DFT results

| compound | space group | method | result |
|---|---|---|---|
| BaZr3O4F6 | Fm-3m | DFT-r2SCAN | electron density of states mass 10 m_e; effective density of conduction states at 300 K 8e+20 per cm³; distance to the next conduction band 0.00 eV; hole mass 32 m_e; hole density of states mass 23 m_e; effective density of valence states at 300 K 2.8e+21 per cm³ |
| C$_{16}$H$_{14}$N$_2$O$_3$ | P$\bar{1}$, no. 2 | r2SCAN+rVV10 | electron density of states mass 17 m_e; effective density of conduction states at 300 K 1.7e+21 per cm³; distance to the next conduction band 0.07 eV; hole mass 13 m_e; hole density of states mass 15 m_e; effective density of valence states at 300 K 1.5e+21 per cm³ |
| PbFr$_2$O$_3$ | Cmcm, no. 63 | DFT-r2SCAN | electron density of states mass 0.37 m_e; effective density of conduction states at 300 K 5.6e+18 per cm³; distance to the next conduction band 1.84 eV; hole mass 8.9 m_e; hole density of states mass 12 m_e; effective density of valence states at 300 K 1.1e+21 per cm³ |
| PdMg$_2$O$_4$ | Imma, no. 74 | DFT-r2SCAN | electron density of states mass 2.1 m_e; effective density of conduction states at 300 K 7.6e+19 per cm³; distance to the next conduction band 0.00 eV; hole mass 1.9 m_e; hole density of states mass 2.4 m_e; effective density of valence states at 300 K 9.6e+19 per cm³ |
| ordered BaTe$_{0.5}$Se$_{2.5}$ | Cm, no. 8 | r2SCAN+rVV10 | electron density of states mass 0.55 m_e; effective density of conduction states at 300 K 1e+19 per cm³; distance to the next conduction band 0.20 eV; hole mass 0.33 m_e; hole density of states mass 1.1 m_e; effective density of valence states at 300 K 3e+19 per cm³ |
| Re$_2$La$_5$O$_{12}$ | C2/m, no. 12 | DFT-r2SCAN | electron density of states mass 5.5 m_e; effective density of conduction states at 300 K 3.2e+20 per cm³; distance to the next conduction band of its spin 0.54 eV; hole mass 6.0 m_e; hole density of states mass 6.9 m_e; effective density of valence states at 300 K 4.5e+20 per cm³ |
| Ti$_2$GdO$_5$ | Pbam, no. 55 | r2SCAN+U | electron density of states mass 2.9 m_e; effective density of conduction states at 300 K 1.2e+20 per cm³; distance to the next conduction band of its spin 0.05 eV; hole mass 5.5 m_e; hole density of states mass 14 m_e; effective density of valence states at 300 K 1.3e+21 per cm³ |
| IrPaS$_4$ | Cccm, no. 66 | DFT-r2SCAN | electron density of states mass 1.6 m_e; effective density of conduction states at 300 K 4.8e+19 per cm³; distance to the next conduction band 0.33 eV; hole mass 1.0 m_e; hole density of states mass 1.3 m_e; effective density of valence states at 300 K 3.5e+19 per cm³ |